r²SCAN run on GaGeZr4 (P4/mcc, No. 124) finished: R(450 nm) = 50 %, R(550 nm) = 48 %, R(633 nm) = 49 %, R(650 nm) = 49 %
r2SCAN+rVV10 run on CuSe6Te2Tl3 (C2/m, No. 12) finished: R(450 nm) = 60 %, R(550 nm) = 58 %, R(633 nm) = 59 %, R(650 nm) = 60 %
r²SCAN run on AgMg3Y3Zn2 (P-62m, No. 189) finished: R(450 nm) = 56 %, R(550 nm) = 69 %, R(633 nm) = 70 %, R(650 nm) = 69 %
r²SCAN run on Pd2Pt8Sb (C2/m) finished: R(450 nm) = 62 %, R(550 nm) = 68 %, R(633 nm) = 69 %, R(650 nm) = 70 %
r²SCAN run on AgCu2La3 (P-3m1, No. 164) finished: R(450 nm) = 46 %, R(550 nm) = 50 %, R(633 nm) = 51 %, R(650 nm) = 52 %
r²SCAN run on Ba2In3Sn (Cm, No. 8) finished: R(450 nm) = 56 %, R(550 nm) = 53 %, R(633 nm) = 51 %, R(650 nm) = 51 %
r²SCAN run on ordered Ba0.5Ca0.5Au (P63/mmc, No. 194) finished: R(450 nm) = 37 %, R(550 nm) = 46 %, R(633 nm) = 59 %, R(650 nm) = 62 %
r²SCAN run on La2Mg6Sc (P6/mmm, No. 191) finished: R(450 nm) = 67 %, R(550 nm) = 69 %, R(633 nm) = 64 %, R(650 nm) = 64 %
r²SCAN run on AgPdZr4 (Cmmm, No. 65) finished: R(450 nm) = 60 %, R(550 nm) = 60 %, R(633 nm) = 64 %, R(650 nm) = 64 %
r²SCAN run on FeGeNiRu (F-43m, No. 216) finished: R(450 nm) = 53 %, R(550 nm) = 58 %, R(633 nm) = 49 %, R(650 nm) = 49 %
r²SCAN run on BaGa2MgSi (Imm2, No. 44) finished: R(450 nm) = 58 %, R(550 nm) = 51 %, R(633 nm) = 51 %, R(650 nm) = 51 %
r²SCAN run on ordered Ba0.5Ca0.5Pd2 (F-43m, No. 216) finished: R(450 nm) = 42 %, R(550 nm) = 60 %, R(633 nm) = 56 %, R(650 nm) = 54 %